Computed values

SnPt2Se6 [P-3m1] | HSE06+D3(BJ) | unit cell volume 189.2 Å³ | number of formula units Z 1 | volume per atom 21.02 Å³